DFT results

## CdCoY2C (P4/mmm)
r2SCAN results
yttrium 4d occupation number per atom: 2.3
centre of gravity of the occupied Y 4d states with respect to the Fermi energy: -2.24 eV
cobalt 3d occupation number per atom: 7.6
centre of gravity of the occupied Co 3d states with respect to the Fermi energy: -2.64 eV
cadmium 4d occupation number per atom: 9.9
centre of gravity of the occupied Cd 4d states with respect to the Fermi energy: -9.26 eV

## Ni3Sn (Fm-3m)
r2SCAN results
nickel 3d occupation number per atom: 9.0
centre of gravity of the occupied Ni 3d states with respect to the Fermi energy: -1.72 eV
tin 5s occupation number per atom: 1.4
centre of gravity of the occupied Sn 5s states with respect to the Fermi energy: -8.85 eV
tin 5p occupation number per atom: 3.1
centre of gravity of the occupied Sn 5p states with respect to the Fermi energy: -4.42 eV

## Zn4CoY (Pmma)
r2SCAN results
yttrium 4d occupation number per atom: 2.7
centre of gravity of the occupied Y 4d states with respect to the Fermi energy: -1.99 eV
cobalt 3d occupation number per atom: 8.2
centre of gravity of the occupied Co 3d states with respect to the Fermi energy: -1.57 eV
zinc 3d occupation number per atom: 10
centre of gravity of the occupied Zn 3d states with respect to the Fermi energy: -7.31 eV

## MgIn5Se8 (F-43m)
r2SCAN+rVV10 results
indium 5s occupation number per atom: 1.1
centre of gravity of the occupied In 5s states with respect to the Fermi energy: -7.05 eV
indium 5p occupation number per atom: 1.6
selenium 4p occupation number per atom: 4.6
centre of gravity of the occupied Se 4p states with respect to the Fermi energy: -3.90 eV

## GaZnRh2 (Fm-3m)
r2SCAN results
rhodium 4d occupation number per atom: 8.5
centre of gravity of the occupied Rh 4d states with respect to the Fermi energy: -2.39 eV
zinc 3d occupation number per atom: 10
centre of gravity of the occupied Zn 3d states with respect to the Fermi energy: -7.12 eV
gallium 4s occupation number per atom: 1.2
centre of gravity of the occupied Ga 4s states with respect to the Fermi energy: -7.38 eV

## NpAc3Rb3S8 (R-3m)
r2SCAN+rVV10 results
rubidium 4p occupation number per atom: 6.0
normalized first moment of the occupied Rb 4p projected density of states about the VBM: -10.34 eV
actinium 6d occupation number per atom: 1.7
actinium 5f occupation number per atom: 0.5
normalized first moment of the occupied Ac 5f projected density of states about the VBM: -2.60 eV
neptunium 6d occupation number per atom: 2.3

## ZnZrSb2 (P4/mmm)
r2SCAN results
antimony 5p occupation number per atom: 3.6
centre of gravity of the occupied Sb 5p states with respect to the Fermi energy: -3.51 eV

## NiTaHfSi2 (C2/m)
r2SCAN results
silicon 3p occupation number per atom: 3.0
centre of gravity of the occupied Si 3p states with respect to the Fermi energy: -4.21 eV

## Mn2CrV (P4/mmm)
r2SCAN results
vanadium 3d occupation number per atom: 4.0
centre of gravity of the occupied V 3d states with respect to the Fermi energy: -1.90 eV
chromium 3d occupation number per atom: 5.0
centre of gravity of the occupied Cr 3d states with respect to the Fermi energy: -2.74 eV
manganese 3d occupation number per atom: 5.7
centre of gravity of the occupied Mn 3d states with respect to the Fermi energy: -3.04 eV

## MoNbSr2O6 (C2/m)
r2SCAN+U results
niobium 4d occupation number per atom: 2.6
normalized first moment of the occupied Nb 4d projected density of states about the VBM: -5.43 eV
molybdenum 4d occupation number per atom: 4.1
normalized first moment of the occupied Mo 4d projected density of states about the VBM: -3.27 eV
oxygen 2p occupation number per atom: 5.1
normalized first moment of the occupied O 2p projected density of states about the VBM: -4.01 eV

## In3RhCa3Ge2 (P-62m)
r2SCAN results
rhodium 4d occupation number per atom: 8.6
centre of gravity of the occupied Rh 4d states with respect to the Fermi energy: -1.78 eV
indium 5s occupation number per atom: 1.2
centre of gravity of the occupied In 5s states with respect to the Fermi energy: -5.68 eV
indium 5p occupation number per atom: 2.3
centre of gravity of the occupied In 5p states with respect to the Fermi energy: -2.81 eV

## Ga2HgBr6 (C2/c)
r2SCAN+rVV10 results
mercury 5d occupation number per atom: 10
normalized first moment of the occupied Hg 5d projected density of states about the VBM: -5.58 eV
gallium 4s occupation number per atom: 0.9
normalized first moment of the occupied Ga 4s projected density of states about the VBM: -8.30 eV
gallium 4p occupation number per atom: 1.4
bromine 4p occupation number per atom: 5.3

## C6H4BrClO (P21/c)
r2SCAN+rVV10 results
carbon 2p occupation number per atom: 2.7
normalized first moment of the occupied C 2p projected density of states about the VBM: -5.08 eV
hydrogen 1s occupation number per atom: 0.6
normalized first moment of the occupied H 1s projected density of states about the VBM: -6.46 eV
oxygen 2p occupation number per atom: 4.6
normalized first moment of the occupied O 2p projected density of states about the VBM: -5.55 eV

## C7H4IN (P21/c)
r2SCAN+rVV10 results
iodine 5p occupation number per atom: 4.9
normalized first moment of the occupied I 5p projected density of states about the VBM: -1.49 eV

## Fr3Rb2O8 (C2/m)
r2SCAN+rVV10 results
rubidium 4p occupation number per atom: 6.0
centre of gravity of the occupied Rb 4p states with respect to the Fermi energy: -11.04 eV
oxygen 2p occupation number per atom: 4.4
centre of gravity of the occupied O 2p states with respect to the Fermi energy: -4.12 eV

## Al4Ir5V (P4/mmm)
r2SCAN results
vanadium 3d occupation number per atom: 3.8
centre of gravity of the occupied V 3d states with respect to the Fermi energy: -2.35 eV
iridium 5d occupation number per atom: 8.1
centre of gravity of the occupied Ir 5d states with respect to the Fermi energy: -3.84 eV
aluminum 3p occupation number per atom: 2.2
centre of gravity of the occupied Al 3p states with respect to the Fermi energy: -5.42 eV

## Sc2BiCaO6 (R3)
r2SCAN results
bismuth 6s occupation number per atom: 1.5
normalized first moment of the occupied Bi 6s projected density of states about the VBM: -8.55 eV
bismuth 6p occupation number per atom: 1.2
normalized first moment of the occupied Bi 6p projected density of states about the VBM: -4.21 eV
scandium 3d occupation number per atom: 1.2
normalized first moment of the occupied Sc 3d projected density of states about the VBM: -3.08 eV

## AuK2Rb3Sb2 (R-3m)
r2SCAN+rVV10 results
antimony 5s occupation number per atom: 1.8
normalized first moment of the occupied Sb 5s projected density of states about the VBM: -8.13 eV
antimony 5p occupation number per atom: 4.6
normalized first moment of the occupied Sb 5p projected density of states about the VBM: -0.90 eV

## Al5CuPtBa (Imm2)
r2SCAN results
aluminum 3p occupation number per atom: 2.3
centre of gravity of the occupied Al 3p states with respect to the Fermi energy: -3.44 eV

## AgEuCeSi3 (Fmmm)
r2SCAN results
europium 4f occupation number per atom: 6.8
centre of gravity of the occupied Eu 4f states with respect to the Fermi energy: -0.34 eV
silver 4d occupation number per atom: 9.7
centre of gravity of the occupied Ag 4d states with respect to the Fermi energy: -5.89 eV
silicon 3p occupation number per atom: 2.9
centre of gravity of the occupied Si 3p states with respect to the Fermi energy: -3.26 eV

## Ba5Bi2P (C2/c)
r2SCAN+rVV10 results
phosphorus 3p occupation number per atom: 5.0
centre of gravity of the occupied P 3p states with respect to the Fermi energy: -1.63 eV

## Fr2CuAsBr6 (Fm-3m)
r2SCAN+rVV10 results
copper 3d occupation number per atom: 9.8
normalized first moment of the occupied Cu 3d projected density of states about the VBM: -1.44 eV
arsenic 4s occupation number per atom: 2.0
normalized first moment of the occupied As 4s projected density of states about the VBM: -10.66 eV
arsenic 4p occupation number per atom: 2.5
bromine 4p occupation number per atom: 5.5

## Ti2Ac2O7 (Cmc21)
r2SCAN results
oxygen 2p occupation number per atom: 4.8
normalized first moment of the occupied O 2p projected density of states about the VBM: -1.86 eV

## Al5ZnLa6 (Cmmm)
r2SCAN results
aluminum 3p occupation number per atom: 1.9
centre of gravity of the occupied Al 3p states with respect to the Fermi energy: -1.34 eV